- cobalt distannide (CoSn2) in No. 140: r2SCAN net moment per formula unit 0.00 μB
- VMnGaC in P63mc: LDA (remark: another spin order may be lower) net moment per formula unit 1.42 μB
- Cu3SeS5 in P2/m: r²SCAN+rVV10 net moment per formula unit 0.00 μB
- cerium neptunium sulfide CeNp3S4 in No. 65: r2SCAN net moment per formula unit 0.00 μB
- lithium manganese mercury oxide Li2Mn2Hg13O3 in No. 6: r2SCAN net moment per formula unit 0.43 μB
- Mn-Rh-Pd compound MnRhPd14 in No. 38: r2SCAN net moment per formula unit 10.95 μB
- V2S2SeTe in No. 156: vdW-DF-cx (remark: another spin order may be lower) net moment per formula unit 1.54 μB
- lanthanum titanium scandium oxide La3TiSc2O9 in No. 65: r2SCAN (remark: another spin order may be lower) net moment per formula unit 0.89 μB
- Fe-Co-Zn compound FeCo2Zn in No. 225: r2SCAN net moment per formula unit 5.53 μB
- scandium iridium telluride ScIrTe in No. 216: r2SCAN net moment per formula unit 0.00 μB
- vanadium niobium tantalum oxide VNb2TaO8 in No. 65: PBEsol (remark: another spin order may be lower) net moment per formula unit 3.16 μB
- Cr2NbVO8 in Pmmm: BLYP (remark: another spin order may be lower) net moment per formula unit 5.98 μB
- Sr2CuSbO6 in Fm-3m: PBEsol net moment per formula unit 0.20 μB
- Ce-Cu-Al compound CeCu2Al3 in No. 191: r2SCAN net moment per formula unit 1.0 μB
- GdTiO2S in No. 123: r²SCAN+rVV10 (remark: another spin order may be lower) net moment per formula unit 6.92 μB
- LiGeSbO5 in No. 9: r²SCAN+rVV10 net moment per formula unit 0.00 μB
- Fe-Pt-Pd compound Fe2PtPd in No. 139: LAK (remark: another spin order may be lower) net moment per formula unit 6.99 μB
- Co-Pd-Pt compound CoPd7Pt in No. 44: OFR2 (remark: another spin order may be lower) net moment per formula unit 4.33 μB
- sodium plutonium chloride Na3PuCl8 in No. 3: r²SCAN+U net moment per formula unit 0.00 μB
- Fe4C2AsCl in No. 187: PBEsol (remark: another spin order may be lower) net moment per formula unit 4.28 μB
- indium tungsten oxide In2WO6 in No. 19: r2SCAN net moment per formula unit 0.00 μB
- beryllium niobium oxide Be2Nb2O7 in No. 2: HSE06 net moment per formula unit 0.00 μB
- yttrium molybdenum oxide Y2Mo2O7 in No. 227: r2SCAN net moment per formula unit 4.00 μB
- NiGe3 in Im-3: PBEsol net moment per formula unit 0.00 μB
- tantalum vanadium germanide TaVGe in No. 189: r2SCAN net moment per formula unit 1.26 μB
- matlockite (lead chlorofluoride) in No. 129: optB86b-vdW net moment per formula unit 0.00 μB
- lanthanum cobalt hydride LaCoH6 in No. 166: r2SCAN net moment per formula unit 0.00 μB
- tantalum vanadium tungsten carbide Ta2VW2C2 in No. 139: PBEsol net moment per formula unit 0.00 μB
- Mo-Mn-Fe-Zn compound MoMnFeZn in No. 216: PBEsol+SOC (remark: another spin order may be lower) net moment per formula unit 0.89 μB
- Li-Eu-Bi compound LiEuBi in No. 194: LDA (VWN) (remark: another spin order may be lower) net moment per formula unit 7.00 μB
- lithium manganese tin chloride Li24Mn3SnCl32 in No. 139: r²SCAN+U (remark: the magnetic order is undecided) net moment per formula unit 5.00 μB
- Ba4Ca2Al9 in R3m: r2SCAN net moment per formula unit 0.00 μB